DFT results

When monoclinic ordered PbS₀.₂Te₀.₈ in No. 12 is calculated with r2SCAN+rVV10, the unit cell volume (20 atoms) is 648.3 Å³ and the volume per atom is 32.41 Å³.
When orthorhombic Cs₂TlBr₃ in No. 71 is calculated with mBEEF, the conventional cell volume is 557.7 Å³, the number of formula units Z is 2 and the volume per atom is 46.47 Å³.
When Sr2Au10AlGa in P-4m2 is calculated with PBEsol, the cell volume V is 268.5 Å³ and the number of atoms in the cell is 14.
We ran r2SCAN on orthorhombic ordered Mg₀.₇₅Zn₀.₂₅Te in No. 65 and found that its cell volume is 415.6 Å³ and its number of atoms in the cell is 16.
We ran PBEsol on cristobalite-type germanium dioxide in No. 92 and found that its cell volume is 178.2 Å³ and its number of formula units Z is 4.
When trigonal HfTaCN in No. 156 is calculated with r2SCAN, the unit cell volume is 95.19 Å³ and the number of atoms in the cell is 8.
We ran HSE06 on PbBeZnSe3 in P3m1 and found that its unit cell volume is 150.1 Å³, its number of atoms in the cell is 6 and its volume per atom is 25.02 Å³.
When tetragonal Y₂Pd in No. 139 is calculated with r2SCAN, the cell volume V (6 atoms) is 151.6 Å³.